ullmannite-type BiIrS, p-type transport by HSE06+SOC => 600 K Seebeck coefficient when doped to 1e+18 carriers per cubic centimeter 620 uV/K, 600 K Seebeck coefficient when doped to 1e+19 carriers per cubic centimeter 422 uV/K, 600 K Seebeck coefficient when doped to 1e+20 carriers per cubic centimeter 232 uV/K, 600 K Seebeck coefficient when doped to 1e+21 carriers per cubic centimeter 80 uV/K
NaTl-type LiGa, p-type transport by r2SCAN+SOC (remark: The undoped crystal's own electrons and holes change the coefficient by 10 μV/K or more up to 10²⁰ per cm³ at 300 K, up to 10²⁰ at 600 K and up to 10²⁰ at 900 K, and the second set's often at heavier doping and lower temperature too. Those values, of which some even have their sign reversed, hang on the overlap, and on giving electrons and holes the same relaxation time. r2SCAN can close a real gap. HSE06 gives these bands no gap) => 600 K Seebeck coefficient when doped to 1e+18 carriers per cubic centimeter -10 uV/K, 600 K Seebeck coefficient when doped to 1e+19 carriers per cubic centimeter -9 uV/K, 600 K Seebeck coefficient when doped to 1e+20 carriers per cubic centimeter 1 uV/K, 600 K Seebeck coefficient when doped to 1e+21 carriers per cubic centimeter 26 uV/K
wurtzite-stannite Cu2CdGeS4 (space group Pmn21), holes by r2SCAN+SOC (remark: The undoped crystal's own electrons and holes change the coefficient by 10 μV/K or more up to 10¹⁹ per cm³ at 900 K, and the second set's often at heavier doping and lower temperature too. Those values hang on the gap, and on giving electrons and holes the same relaxation time. r2SCAN usually makes a gap too narrow. HSE06 gives these bands a gap of 1.67 eV) => 600 K Seebeck coefficient when doped to 1e+18 carriers per cubic centimeter 662 uV/K, 600 K Seebeck coefficient when doped to 1e+19 carriers per cubic centimeter 467 uV/K, 600 K Seebeck coefficient when doped to 1e+20 carriers per cubic centimeter 280 uV/K, 600 K Seebeck coefficient when doped to 1e+21 carriers per cubic centimeter 131 uV/K
CuAsS₂ (space group Pnma, orthorhombic), n-type carriers by r2SCAN+SOC (remark: The undoped crystal's own electrons and holes change the coefficient by 10 μV/K or more up to 10¹⁹ per cm³ at 600 K and up to 10²⁰ at 900 K, and the second set's often at heavier doping and lower temperature too. Those values hang on the gap, and on giving electrons and holes the same relaxation time. r2SCAN usually makes a gap too narrow) => 600 K Seebeck coefficient when doped to 1e+18 carriers per cubic centimeter -347 uV/K, 600 K Seebeck coefficient when doped to 1e+19 carriers per cubic centimeter -437 uV/K, 600 K Seebeck coefficient when doped to 1e+20 carriers per cubic centimeter -258 uV/K, 600 K Seebeck coefficient when doped to 1e+21 carriers per cubic centimeter -59 uV/K
Hg₅Te₄Se (space group R3m, rhombohedral), n-type carriers by HSE06+SOC => 600 K Seebeck coefficient when doped to 1e+18 carriers per cubic centimeter -53 uV/K, 600 K Seebeck coefficient when doped to 1e+19 carriers per cubic centimeter -98 uV/K, 600 K Seebeck coefficient when doped to 1e+20 carriers per cubic centimeter -43 uV/K
MgCdTe₂ (space group I4̄2d, tetragonal), p-type transport by HSE06+SOC => 600 K Seebeck coefficient when doped to 1e+18 carriers per cubic centimeter 601 uV/K, 600 K Seebeck coefficient when doped to 1e+19 carriers per cubic centimeter 403 uV/K, 600 K Seebeck coefficient when doped to 1e+20 carriers per cubic centimeter 214 uV/K, 600 K Seebeck coefficient when doped to 1e+21 carriers per cubic centimeter 78 uV/K
CaGaSbO5 (space group C2/c), holes by HSE06+SOC => 600 K Seebeck coefficient when doped to 1e+18 carriers per cubic centimeter 765 uV/K, 600 K Seebeck coefficient when doped to 1e+19 carriers per cubic centimeter 567 uV/K, 600 K Seebeck coefficient when doped to 1e+20 carriers per cubic centimeter 369 uV/K, 600 K Seebeck coefficient when doped to 1e+21 carriers per cubic centimeter 178 uV/K
tetragonal rubidium hexabromotellurate, p-type transport by r2SCAN+SOC => 600 K Seebeck coefficient when doped to 1e+18 carriers per cubic centimeter 732 uV/K, 600 K Seebeck coefficient when doped to 1e+19 carriers per cubic centimeter 533 uV/K, 600 K Seebeck coefficient when doped to 1e+20 carriers per cubic centimeter 334 uV/K, 600 K Seebeck coefficient when doped to 1e+21 carriers per cubic centimeter 131 uV/K
YZnF₅ (space group C2/c, monoclinic), n-type carriers by r2SCAN+SOC => 600 K Seebeck coefficient when doped to 1e+18 carriers per cubic centimeter -514 uV/K, 600 K Seebeck coefficient when doped to 1e+19 carriers per cubic centimeter -318 uV/K, 600 K Seebeck coefficient when doped to 1e+20 carriers per cubic centimeter -139 uV/K
barium indate (space group P4/mmm, tetragonal), p-type transport by HSE06+SOC => 600 K Seebeck coefficient when doped to 1e+18 carriers per cubic centimeter 654 uV/K, 600 K Seebeck coefficient when doped to 1e+19 carriers per cubic centimeter 456 uV/K, 600 K Seebeck coefficient when doped to 1e+20 carriers per cubic centimeter 259 uV/K, 600 K Seebeck coefficient when doped to 1e+21 carriers per cubic centimeter 84 uV/K
Li2ZnSnS4 (space group Pc), holes by HSE06+SOC => 600 K Seebeck coefficient when doped to 1e+18 carriers per cubic centimeter 680 uV/K, 600 K Seebeck coefficient when doped to 1e+19 carriers per cubic centimeter 483 uV/K, 600 K Seebeck coefficient when doped to 1e+20 carriers per cubic centimeter 292 uV/K, 600 K Seebeck coefficient when doped to 1e+21 carriers per cubic centimeter 128 uV/K
MgNb₄O₁₀ (space group P1, triclinic), n-type carriers by r2SCAN+SOC (remark: The undoped crystal's own electrons and holes change the coefficient by 10 μV/K or more up to 10¹⁹ per cm³ at 600 K and up to 10²⁰ at 900 K, and the second set's often at heavier doping and lower temperature too. Those values hang on the gap, and on giving electrons and holes the same relaxation time. r2SCAN usually makes a gap too narrow. HSE06 gives these bands a gap of 1.26 eV) => 600 K Seebeck coefficient when doped to 1e+18 carriers per cubic centimeter -304 uV/K, 600 K Seebeck coefficient when doped to 1e+19 carriers per cubic centimeter -455 uV/K, 600 K Seebeck coefficient when doped to 1e+20 carriers per cubic centimeter -291 uV/K, 600 K Seebeck coefficient when doped to 1e+21 carriers per cubic centimeter -111 uV/K
ScSeS (space group C2/m), holes by r2SCAN+SOC (remark: The undoped crystal's own electrons and holes change the coefficient by 10 μV/K or more up to 10¹⁹ per cm³ at 600 K and up to 10²⁰ at 900 K, and the second set's often at heavier doping and lower temperature too. Those values hang on the gap, and on giving electrons and holes the same relaxation time. r2SCAN usually makes a gap too narrow. HSE06 gives these bands a gap of 0.89 eV) => 600 K Seebeck coefficient when doped to 1e+18 carriers per cubic centimeter 78 uV/K, 600 K Seebeck coefficient when doped to 1e+19 carriers per cubic centimeter 380 uV/K, 600 K Seebeck coefficient when doped to 1e+20 carriers per cubic centimeter 282 uV/K, 600 K Seebeck coefficient when doped to 1e+21 carriers per cubic centimeter 132 uV/K
Ca₂BiIrO₈ (space group Cmmm, orthorhombic), n-type carriers by r2SCAN+SOC (remark: The undoped crystal's own electrons and holes change the coefficient by 10 μV/K or more up to 10¹⁸ per cm³ at 300 K, up to 10²⁰ at 600 K and up to 10²¹ at 900 K, and the second set's often at heavier doping and lower temperature too. Those values, of which some even have their sign reversed, hang on the gap, and on giving electrons and holes the same relaxation time. r2SCAN usually makes a gap too narrow. HSE06 gives these bands a gap of 1.25 eV) => 600 K Seebeck coefficient when doped to 1e+18 carriers per cubic centimeter 238 uV/K, 600 K Seebeck coefficient when doped to 1e+19 carriers per cubic centimeter 116 uV/K, 600 K Seebeck coefficient when doped to 1e+20 carriers per cubic centimeter -334 uV/K, 600 K Seebeck coefficient when doped to 1e+21 carriers per cubic centimeter -193 uV/K
silver chromate (space group Fd3̄m, cubic), n-type carriers by HSE06+SOC => 600 K Seebeck coefficient when doped to 1e+18 carriers per cubic centimeter -815 uV/K, 600 K Seebeck coefficient when doped to 1e+19 carriers per cubic centimeter -617 uV/K, 600 K Seebeck coefficient when doped to 1e+20 carriers per cubic centimeter -419 uV/K, 600 K Seebeck coefficient when doped to 1e+21 carriers per cubic centimeter -225 uV/K
magnesium heptaboride (space group Imma, orthorhombic), n-type carriers by r2SCAN+SOC => 600 K Seebeck coefficient when doped to 1e+18 carriers per cubic centimeter -654 uV/K, 600 K Seebeck coefficient when doped to 1e+19 carriers per cubic centimeter -456 uV/K, 600 K Seebeck coefficient when doped to 1e+20 carriers per cubic centimeter -258 uV/K, 600 K Seebeck coefficient when doped to 1e+21 carriers per cubic centimeter -75 uV/K
AgCNH2S2 (space group I-42d), electrons by r2SCAN+SOC => 600 K Seebeck coefficient when doped to 1e+18 carriers per cubic centimeter -606 uV/K, 600 K Seebeck coefficient when doped to 1e+19 carriers per cubic centimeter -409 uV/K, 600 K Seebeck coefficient when doped to 1e+20 carriers per cubic centimeter -218 uV/K, 600 K Seebeck coefficient when doped to 1e+21 carriers per cubic centimeter -60 uV/K
SrGaSbO5 (space group C2/c), holes by r2SCAN+SOC => 600 K Seebeck coefficient when doped to 1e+18 carriers per cubic centimeter 771 uV/K, 600 K Seebeck coefficient when doped to 1e+19 carriers per cubic centimeter 573 uV/K, 600 K Seebeck coefficient when doped to 1e+20 carriers per cubic centimeter 374 uV/K, 600 K Seebeck coefficient when doped to 1e+21 carriers per cubic centimeter 176 uV/K
barium zinc oxysulfide (space group Cmcm, orthorhombic), p-type transport by HSE06+SOC => 600 K Seebeck coefficient when doped to 1e+18 carriers per cubic centimeter 583 uV/K, 600 K Seebeck coefficient when doped to 1e+19 carriers per cubic centimeter 386 uV/K, 600 K Seebeck coefficient when doped to 1e+20 carriers per cubic centimeter 198 uV/K, 600 K Seebeck coefficient when doped to 1e+21 carriers per cubic centimeter 74 uV/K
yttrium bromide (space group R3̄, rhombohedral), p-type transport by r2SCAN+SOC => 600 K Seebeck coefficient when doped to 1e+18 carriers per cubic centimeter 661 uV/K, 600 K Seebeck coefficient when doped to 1e+19 carriers per cubic centimeter 464 uV/K, 600 K Seebeck coefficient when doped to 1e+20 carriers per cubic centimeter 271 uV/K, 600 K Seebeck coefficient when doped to 1e+21 carriers per cubic centimeter 113 uV/K
cesium pertechnetate (space group Pnma, orthorhombic), p-type transport by HSE06+SOC (remark: The holes are so heavy that they may hop rather than move in bands, which the calculation assumes) => 600 K Seebeck coefficient when doped to 1e+18 carriers per cubic centimeter 872 uV/K, 600 K Seebeck coefficient when doped to 1e+19 carriers per cubic centimeter 674 uV/K, 600 K Seebeck coefficient when doped to 1e+20 carriers per cubic centimeter 475 uV/K, 600 K Seebeck coefficient when doped to 1e+21 carriers per cubic centimeter 278 uV/K
thorium nitride chloride (space group P4/nmm, tetragonal), n-type carriers by r2SCAN+SOC => 600 K Seebeck coefficient when doped to 1e+18 carriers per cubic centimeter -541 uV/K, 600 K Seebeck coefficient when doped to 1e+19 carriers per cubic centimeter -344 uV/K, 600 K Seebeck coefficient when doped to 1e+20 carriers per cubic centimeter -161 uV/K, 600 K Seebeck coefficient when doped to 1e+21 carriers per cubic centimeter -42 uV/K
SiPN₃ (space group P2₁, monoclinic), n-type carriers by HSE06+SOC => 600 K Seebeck coefficient when doped to 1e+18 carriers per cubic centimeter -676 uV/K, 600 K Seebeck coefficient when doped to 1e+19 carriers per cubic centimeter -478 uV/K, 600 K Seebeck coefficient when doped to 1e+20 carriers per cubic centimeter -283 uV/K, 600 K Seebeck coefficient when doped to 1e+21 carriers per cubic centimeter -125 uV/K
K₂NaBP₂ (space group C2/m, monoclinic), p-type transport by r2SCAN+SOC => 600 K Seebeck coefficient when doped to 1e+18 carriers per cubic centimeter 693 uV/K, 600 K Seebeck coefficient when doped to 1e+19 carriers per cubic centimeter 495 uV/K, 600 K Seebeck coefficient when doped to 1e+20 carriers per cubic centimeter 298 uV/K, 600 K Seebeck coefficient when doped to 1e+21 carriers per cubic centimeter 109 uV/K
LaScS₃ (space group Pnma, orthorhombic), p-type transport by HSE06+SOC => 600 K Seebeck coefficient when doped to 1e+18 carriers per cubic centimeter 554 uV/K, 600 K Seebeck coefficient when doped to 1e+19 carriers per cubic centimeter 358 uV/K, 600 K Seebeck coefficient when doped to 1e+20 carriers per cubic centimeter 187 uV/K, 600 K Seebeck coefficient when doped to 1e+21 carriers per cubic centimeter 86 uV/K
RbLi(BH4)2 (space group Cmc21), holes by r2SCAN+SOC (remark: The holes are so heavy that they may hop rather than move in bands, which the calculation assumes) => 600 K Seebeck coefficient when doped to 1e+18 carriers per cubic centimeter 878 uV/K, 600 K Seebeck coefficient when doped to 1e+19 carriers per cubic centimeter 679 uV/K, 600 K Seebeck coefficient when doped to 1e+20 carriers per cubic centimeter 481 uV/K, 600 K Seebeck coefficient when doped to 1e+21 carriers per cubic centimeter 281 uV/K
double perovskite cesium sodium lanthanum chloride, p-type transport by r2SCAN+SOC => 600 K Seebeck coefficient when doped to 1e+18 carriers per cubic centimeter 805 uV/K, 600 K Seebeck coefficient when doped to 1e+19 carriers per cubic centimeter 607 uV/K, 600 K Seebeck coefficient when doped to 1e+20 carriers per cubic centimeter 408 uV/K, 600 K Seebeck coefficient when doped to 1e+21 carriers per cubic centimeter 209 uV/K
calcium hydrogen difluoride (space group Fddd, orthorhombic), n-type carriers by r2SCAN+SOC => 600 K Seebeck coefficient when doped to 1e+18 carriers per cubic centimeter -513 uV/K, 600 K Seebeck coefficient when doped to 1e+19 carriers per cubic centimeter -317 uV/K, 600 K Seebeck coefficient when doped to 1e+20 carriers per cubic centimeter -138 uV/K
K₂Na(NH₂)₃ (space group P4₂/m, tetragonal), n-type carriers by HSE06+SOC => 600 K Seebeck coefficient when doped to 1e+18 carriers per cubic centimeter -491 uV/K, 600 K Seebeck coefficient when doped to 1e+19 carriers per cubic centimeter -296 uV/K, 600 K Seebeck coefficient when doped to 1e+20 carriers per cubic centimeter -124 uV/K
Ba₃Ti₃O₆(BO₃)₂ (space group P6̄2m, hexagonal), p-type transport by HSE06+SOC (remark: The holes are so heavy that they may hop rather than move in bands, which the calculation assumes) => 600 K Seebeck coefficient when doped to 1e+18 carriers per cubic centimeter 814 uV/K, 600 K Seebeck coefficient when doped to 1e+19 carriers per cubic centimeter 615 uV/K, 600 K Seebeck coefficient when doped to 1e+20 carriers per cubic centimeter 417 uV/K, 600 K Seebeck coefficient when doped to 1e+21 carriers per cubic centimeter 218 uV/K
Sr₂BiSbO₆ (space group C2/m, monoclinic), n-type carriers by HSE06+SOC => 600 K Seebeck coefficient when doped to 1e+18 carriers per cubic centimeter -553 uV/K, 600 K Seebeck coefficient when doped to 1e+19 carriers per cubic centimeter -359 uV/K, 600 K Seebeck coefficient when doped to 1e+20 carriers per cubic centimeter -189 uV/K, 600 K Seebeck coefficient when doped to 1e+21 carriers per cubic centimeter -87 uV/K
Rb3As (space group P63/mmc), electrons by r2SCAN+SOC (remark: The undoped crystal's own electrons and holes change the coefficient by 10 μV/K or more up to 10¹⁸ per cm³ at 300 K, up to 10¹⁹ at 600 K and up to 10¹⁹ at 900 K, and the second set's often at heavier doping and lower temperature too. Those values hang on the gap, and on giving electrons and holes the same relaxation time. r2SCAN usually makes a gap too narrow. HSE06 gives these bands a gap of 0.39 eV) => 600 K Seebeck coefficient when doped to 1e+18 carriers per cubic centimeter -146 uV/K, 600 K Seebeck coefficient when doped to 1e+19 carriers per cubic centimeter -136 uV/K, 600 K Seebeck coefficient when doped to 1e+20 carriers per cubic centimeter -60 uV/K